r2SCAN predicts that tetragonal GaAu2CdBa (No. 119) (remark: doubtful: two programs disagree under PBEsol) has a lattice constant c of 11.83 Å.